{"formula": "CaSn4Se5", "sg": "Immm, orthorhombic", "xc": "r²SCAN with spin–orbit coupling", "remark": "The undoped crystal's own electrons and holes change the coefficient by 10 μV/K or more up to 10¹⁸ per cm³ at 300 K, up to 10¹⁹ at 600 K and up to 10¹⁹ at 900 K, and the second set's often at heavier doping and lower temperature too. Those values hang on the gap, and on giving electrons and holes the same relaxation time. r2SCAN usually makes a gap too narrow. HSE06 gives these bands a gap of 0.23 eV", "undoped conductivity over relaxation time (a, 300 K) [×10¹⁸ per Ω m s]": 0.080, "undoped conductivity over relaxation time (a, 600 K) [×10¹⁸ per Ω m s]": 0.85, "undoped conductivity over relaxation time (a, 900 K) [×10¹⁸ per Ω m s]": 2.6, "undoped conductivity over relaxation time (b, 300 K) [×10¹⁸ per Ω m s]": 0.21, "undoped conductivity over relaxation time (b, 600 K) [×10¹⁸ per Ω m s]": 1.9, "undoped conductivity over relaxation time (b, 900 K) [×10¹⁸ per Ω m s]": 5.4}
{"formula": "LuAuSi", "sg": "P-6m2", "xc": "r²SCAN with spin–orbit coupling", "remark": "The undoped crystal's own electrons and holes change the coefficient by 10 μV/K or more up to 10²⁰ per cm³ at 300 K, up to 10²⁰ at 600 K and up to 10²¹ at 900 K, and the second set's often at heavier doping and lower temperature too. Those values, of which some even have their sign reversed, hang on the overlap, and on giving electrons and holes the same relaxation time. r2SCAN can close a real gap. HSE06 gives these bands no gap", "undoped conductivity over relaxation time (300 K) [×10¹⁸ per Ω m s]": 85, "undoped conductivity over relaxation time (600 K) [×10¹⁸ per Ω m s]": 86, "undoped conductivity over relaxation time (900 K) [×10¹⁸ per Ω m s]": 88}
{"formula": "Ag2CdGeTeSe3", "sg": "Cm, monoclinic", "xc": "HSE06 with spin–orbit coupling", "undoped conductivity over relaxation time (600 K) [×10¹⁸ per Ω m s]": 0.0059, "undoped conductivity over relaxation time (900 K) [×10¹⁸ per Ω m s]": 0.096}
{"formula": "HoAgPb", "sg": "P63mc, hexagonal", "xc": "r²SCAN with spin–orbit coupling", "remark": "The undoped crystal's own electrons and holes change the coefficient by 10 μV/K or more up to 10²⁰ per cm³ at 300 K, up to 10²¹ at 600 K and up to 10²¹ at 900 K, and the second set's often at heavier doping and lower temperature too. Those values, of which some even have their sign reversed, hang on the overlap, and on giving electrons and holes the same relaxation time. r2SCAN can close a real gap", "undoped conductivity over relaxation time (a, 300 K) [×10¹⁸ per Ω m s]": 84, "undoped conductivity over relaxation time (a, 600 K) [×10¹⁸ per Ω m s]": 83, "undoped conductivity over relaxation time (a, 900 K) [×10¹⁸ per Ω m s]": 84, "undoped conductivity over relaxation time (c, 300 K) [×10¹⁸ per Ω m s]": 32, "undoped conductivity over relaxation time (c, 600 K) [×10¹⁸ per Ω m s]": 33, "undoped conductivity over relaxation time (c, 900 K) [×10¹⁸ per Ω m s]": 36}
{"formula": "Ba2Cu2O5", "sg": "Pna21", "xc": "r²SCAN with spin–orbit coupling", "remark": "The undoped crystal's own electrons and holes change the coefficient by 10 μV/K or more up to 10¹⁹ per cm³ at 900 K, and the second set's often at heavier doping and lower temperature too. Those values, of which some even have their sign reversed, hang on the gap, and on giving electrons and holes the same relaxation time. r2SCAN usually makes a gap too narrow; The holes are so heavy that they may hop rather than move in bands, which the calculation assumes", "undoped conductivity over relaxation time (a, 900 K) [×10¹⁸ per Ω m s]": 0.0072, "undoped conductivity over relaxation time (b, 900 K) [×10¹⁸ per Ω m s]": 0.0015}
{"formula": "BaRh2B2", "sg": "I4/mmm", "xc": "r²SCAN with spin–orbit coupling", "remark": "The undoped crystal's own electrons and holes change the coefficient by 10 μV/K or more up to 10²¹ per cm³ at 300 K, up to 10²¹ at 600 K and up to 10²¹ at 900 K, and the second set's often at heavier doping and lower temperature too. Those values hang on the overlap, and on giving electrons and holes the same relaxation time. r2SCAN can close a real gap", "undoped conductivity over relaxation time (a, 300 K) [×10¹⁸ per Ω m s]": 240, "undoped conductivity over relaxation time (a, 600 K) [×10¹⁸ per Ω m s]": 240, "undoped conductivity over relaxation time (a, 900 K) [×10¹⁸ per Ω m s]": 250, "undoped conductivity over relaxation time (c, 300 K) [×10¹⁸ per Ω m s]": 110, "undoped conductivity over relaxation time (c, 600 K) [×10¹⁸ per Ω m s]": 110, "undoped conductivity over relaxation time (c, 900 K) [×10¹⁸ per Ω m s]": 110}
{"formula": "Ag3SbS4", "sg": "I-42m, tetragonal", "xc": "HSE06 with spin–orbit coupling", "undoped conductivity over relaxation time (600 K) [×10¹⁸ per Ω m s]": 7e-05, "undoped conductivity over relaxation time (900 K) [×10¹⁸ per Ω m s]": 0.0061}
{"formula": "In2Te5", "sg": "I4/m, tetragonal", "xc": "HSE06 with spin–orbit coupling", "undoped conductivity over relaxation time (a, 900 K) [×10¹⁸ per Ω m s]": 0.0025, "undoped conductivity over relaxation time (c, 900 K) [×10¹⁸ per Ω m s]": 0.0032}
{"formula": "ZnInGeAs3", "sg": "Cm, monoclinic", "xc": "HSE06 with spin–orbit coupling", "undoped conductivity over relaxation time (third, 300 K) [×10¹⁸ per Ω m s]": 0.0028, "undoped conductivity over relaxation time (third, 600 K) [×10¹⁸ per Ω m s]": 0.087, "undoped conductivity over relaxation time (third, 900 K) [×10¹⁸ per Ω m s]": 0.35}
{"formula": "In2GeS4", "sg": "C2/m, monoclinic", "xc": "r²SCAN with spin–orbit coupling", "remark": "The undoped crystal's own electrons and holes change the coefficient by 10 μV/K or more up to 10¹⁹ per cm³ at 900 K, and the second set's often at heavier doping and lower temperature too. Those values hang on the gap, and on giving electrons and holes the same relaxation time. r2SCAN usually makes a gap too narrow. HSE06 gives these bands a gap of 1.15 eV", "undoped conductivity over relaxation time (best conducting, 600 K) [×10¹⁸ per Ω m s]": 0.0084, "undoped conductivity over relaxation time (best conducting, 900 K) [×10¹⁸ per Ω m s]": 0.18, "undoped conductivity over relaxation time (second, 600 K) [×10¹⁸ per Ω m s]": 0.0065, "undoped conductivity over relaxation time (second, 900 K) [×10¹⁸ per Ω m s]": 0.15, "undoped conductivity over relaxation time (third, 600 K) [×10¹⁸ per Ω m s]": 0.0029, "undoped conductivity over relaxation time (third, 900 K) [×10¹⁸ per Ω m s]": 0.070}
{"formula": "Na2PtC2", "sg": "P-3m1, trigonal", "xc": "HSE06 with spin–orbit coupling", "undoped conductivity over relaxation time (a, 300 K) [×10¹⁸ per Ω m s]": 1.3e-05, "undoped conductivity over relaxation time (a, 600 K) [×10¹⁸ per Ω m s]": 0.016, "undoped conductivity over relaxation time (a, 900 K) [×10¹⁸ per Ω m s]": 0.22, "undoped conductivity over relaxation time (c, 300 K) [×10¹⁸ per Ω m s]": 6.1e-05, "undoped conductivity over relaxation time (c, 600 K) [×10¹⁸ per Ω m s]": 0.078, "undoped conductivity over relaxation time (c, 900 K) [×10¹⁸ per Ω m s]": 1.1}
{"formula": "naldrettite (Pd2Sb)", "xc": "HSE06 with spin–orbit coupling", "undoped conductivity over relaxation time (a, 300 K) [×10¹⁸ per Ω m s]": 250, "undoped conductivity over relaxation time (a, 600 K) [×10¹⁸ per Ω m s]": 250, "undoped conductivity over relaxation time (a, 900 K) [×10¹⁸ per Ω m s]": 260, "undoped conductivity over relaxation time (b, 300 K) [×10¹⁸ per Ω m s]": 190, "undoped conductivity over relaxation time (b, 600 K) [×10¹⁸ per Ω m s]": 190, "undoped conductivity over relaxation time (b, 900 K) [×10¹⁸ per Ω m s]": 190}
{"formula": "TlBS3", "sg": "P21/c", "xc": "r²SCAN with spin–orbit coupling", "undoped conductivity over relaxation time (best conducting, 900 K) [×10¹⁸ per Ω m s]": 8.5e-05, "undoped conductivity over relaxation time (second, 900 K) [×10¹⁸ per Ω m s]": 8.2e-05, "undoped conductivity over relaxation time (third, 900 K) [×10¹⁸ per Ω m s]": 6.8e-05}
{"formula": "RuSi2", "sg": "Cmce", "xc": "HSE06 with spin–orbit coupling", "undoped conductivity over relaxation time (600 K) [×10¹⁸ per Ω m s]": 6.2e-05, "undoped conductivity over relaxation time (900 K) [×10¹⁸ per Ω m s]": 0.0054}
{"formula": "KCuO", "sg": "I4/mmm", "xc": "r²SCAN with spin–orbit coupling", "remark": "The undoped crystal's own electrons and holes change the coefficient by 10 μV/K or more up to 10¹⁸ per cm³ at 900 K, and the second set's often at heavier doping and lower temperature too. Those values hang on the gap, and on giving electrons and holes the same relaxation time. r2SCAN usually makes a gap too narrow; The holes are so heavy that they may hop rather than move in bands, which the calculation assumes", "undoped conductivity over relaxation time (900 K) [×10¹⁸ per Ω m s]": 0.00080}
{"formula": "Sb2Te5", "sg": "C2/m, monoclinic", "xc": "HSE06 with spin–orbit coupling", "undoped conductivity over relaxation time (third, 300 K) [×10¹⁸ per Ω m s]": 3.8e-05, "undoped conductivity over relaxation time (third, 600 K) [×10¹⁸ per Ω m s]": 0.011, "undoped conductivity over relaxation time (third, 900 K) [×10¹⁸ per Ω m s]": 0.092}
{"formula": "Ba5PtSe4", "sg": "I4/mmm", "xc": "r²SCAN with spin–orbit coupling", "remark": "The undoped crystal's own electrons and holes change the coefficient by 10 μV/K or more up to 10¹⁸ per cm³ at 900 K, and the second set's often at heavier doping and lower temperature too. Those values hang on the gap, and on giving electrons and holes the same relaxation time. r2SCAN usually makes a gap too narrow", "undoped conductivity over relaxation time (900 K) [×10¹⁸ per Ω m s]": 0.0028}
{"formula": "ordered Ga0.5Al0.5Sb", "sg": "R3m, rhombohedral", "xc": "HSE06 with spin–orbit coupling", "undoped conductivity over relaxation time (a, 600 K) [×10¹⁸ per Ω m s]": 0.0012, "undoped conductivity over relaxation time (a, 900 K) [×10¹⁸ per Ω m s]": 0.032, "undoped conductivity over relaxation time (c, 600 K) [×10¹⁸ per Ω m s]": 0.00069, "undoped conductivity over relaxation time (c, 900 K) [×10¹⁸ per Ω m s]": 0.020}
{"formula": "Sb2Te3", "sg": "P-3m1, trigonal", "xc": "r²SCAN with spin–orbit coupling", "remark": "The undoped crystal's own electrons and holes change the coefficient by 10 μV/K or more up to 10¹⁸ per cm³ at 300 K, up to 10¹⁹ at 600 K and up to 10²⁰ at 900 K, and the second set's often at heavier doping and lower temperature too. Those values hang on the gap, and on giving electrons and holes the same relaxation time. r2SCAN usually makes a gap too narrow. HSE06 gives these bands a gap of 0.16 eV", "undoped conductivity over relaxation time (300 K) [×10¹⁸ per Ω m s]": 0.20, "undoped conductivity over relaxation time (600 K) [×10¹⁸ per Ω m s]": 1.1, "undoped conductivity over relaxation time (900 K) [×10¹⁸ per Ω m s]": 3.1}
{"formula": "SrInAsO", "sg": "P63mc, hexagonal", "xc": "HSE06 with spin–orbit coupling", "undoped conductivity over relaxation time (a, 900 K) [×10¹⁸ per Ω m s]": 0.00020, "undoped conductivity over relaxation time (c, 900 K) [×10¹⁸ per Ω m s]": 5.7e-05}
{"formula": "scheelite-type AgTcO4", "xc": "r²SCAN with spin–orbit coupling", "undoped conductivity over relaxation time (a, 900 K) [×10¹⁸ per Ω m s]": 0.00077, "undoped conductivity over relaxation time (c, 900 K) [×10¹⁸ per Ω m s]": 0.00026}
{"formula": "Ge2Sb2Te5", "sg": "Cm, monoclinic", "xc": "HSE06 with spin–orbit coupling", "undoped conductivity over relaxation time (third, 300 K) [×10¹⁸ per Ω m s]": 2.3, "undoped conductivity over relaxation time (third, 600 K) [×10¹⁸ per Ω m s]": 3.9, "undoped conductivity over relaxation time (third, 900 K) [×10¹⁸ per Ω m s]": 6.2}
{"formula": "CaBi2PdO6", "sg": "R3, rhombohedral", "xc": "r²SCAN with spin–orbit coupling", "remark": "The undoped crystal's own electrons and holes change the coefficient by 10 μV/K or more up to 10¹⁸ per cm³ at 900 K, and the second set's often at heavier doping and lower temperature too. Those values hang on the gap, and on giving electrons and holes the same relaxation time. r2SCAN usually makes a gap too narrow. HSE06 gives these bands a gap of 2.23 eV", "undoped conductivity over relaxation time (600 K) [×10¹⁸ per Ω m s]": 3e-05, "undoped conductivity over relaxation time (900 K) [×10¹⁸ per Ω m s]": 0.0036}
{"formula": "NaCuTe", "sg": "P4/nmm, tetragonal", "xc": "r²SCAN with spin–orbit coupling", "undoped conductivity over relaxation time (a, 600 K) [×10¹⁸ per Ω m s]": 9.6e-05, "undoped conductivity over relaxation time (a, 900 K) [×10¹⁸ per Ω m s]": 0.0063, "undoped conductivity over relaxation time (c, 600 K) [×10¹⁸ per Ω m s]": 7.9e-05, "undoped conductivity over relaxation time (c, 900 K) [×10¹⁸ per Ω m s]": 0.0051}